Calculated properties

hybrid DFT (HSE06) run on Na2WO2F4 (space group C2/m) finished: cell volume = 284.9 Å³, number of atoms in the cell = 18
hybrid DFT (HSE06) run on niobium arsenide (space group R3m) finished: cell volume V (hexagonal axes, 12 atoms) = 209.5 Å³, volume per atom = 17.45 Å³
DFT (r2SCAN) run on TaMnCo2 (space group Fm-3m) finished: cell volume V (Z = 4) = 210.6 Å³
DFT (r2SCAN) run on CuBe4Al (space group F-43m) finished: volume of the unit cell = 227.5 Å³, number of formula units Z = 4
r²SCAN+rVV10 run on thallium(I) sulfide (space group P-3m1) finished: volume of the conventional unit cell = 90.00 Å³, number of atoms in the cell = 3
PET-OMat-S (machine-learned potential) run on TiWO5 (space group Amm2) finished: unit cell volume (14 atoms) = 188.2 Å³, volume per atom = 13.44 Å³
DFT-PBE run on MgIrAs2 (space group R3m) finished: unit-cell volume (hexagonal axes) = 287.7 Å³, number of atoms in the cell = 12, volume per atom = 23.98 Å³
DFT (r2SCAN) run on anti-rutile dititanium nitride finished: volume of the unit cell = 73.99 Å³, number of atoms in the cell = 6
hybrid DFT (HSE06) run on Ta5Al (space group C2/m) finished: cell volume V = 213.8 Å³, number of atoms in the cell = 12, volume per atom = 17.82 Å³
r²SCAN+U run on Na4FeO5 (space group I4) finished: volume of the unit cell (20 atoms) = 241.0 Å³
DFT (r2SCAN) run on Cu6In (space group P6_3/m) finished: volume of the conventional unit cell = 179.1 Å³, number of atoms in the cell = 14, volume per atom = 12.79 Å³
DFT-PBEsol run on Ti3Ru2Mg3 (space group P-62m) finished: volume of the unit cell (8 atoms) = 135.4 Å³
HISS+SOC run on MgPbZn2Se2S2 (space group Cm) finished: cell volume V = 368.8 Å³, number of atoms in the cell = 16
r²SCAN+SOC run on NbVPt3Zn (space group I4/mmm) finished: cell volume (Z = 4) = 354.7 Å³, volume per atom = 14.78 Å³
DFT (r2SCAN) run on MnPo (space group P6_3/mmc) finished: cell volume (Z = 2) = 107.6 Å³, volume per atom = 26.91 Å³
DFT (r2SCAN) run on SrCaSn (space group Pnma) finished: unit cell volume = 420.0 Å³, number of atoms in the cell = 12
DFT (r2SCAN) run on Ca5In2Te6 (space group R-3m) finished: unit cell volume (hexagonal axes) = 1269 Å³, number of formula units Z = 3
DFT (r2SCAN) run on Ta3RhGe2C (space group Fd-3m) finished: unit-cell volume = 1596 Å³, number of atoms in the cell = 112
DFT (r2SCAN) run on TlVO3·H2O (space group P2_1) finished: conventional cell volume (16 atoms) = 212.6 Å³
r²SCAN+rVV10 run on Ba2OS (space group R-3m) finished: unit cell volume (hexagonal axes, Z = 3) = 314.4 Å³
hybrid DFT (HSE06) run on CsK3S2 (space group Ibam) finished: cell volume = 887.2 Å³, number of formula units Z = 4, volume per atom = 36.97 Å³
SOGGA run on In3AlP4 (space group R3m) finished: volume of the conventional unit cell (hexagonal axes) = 572.4 Å³, number of formula units Z = 3, volume per atom = 23.85 Å³
PET-MAD-S 1.6 (machine-learned potential) run on SrCa2TeN4 (space group Pmn2_1) finished: volume of the unit cell = 292.9 Å³, number of atoms in the cell = 16
DFT (r2SCAN) run on CaY3Ru2 (space group P4/mmm) finished: unit-cell volume = 152.3 Å³, number of formula units Z = 1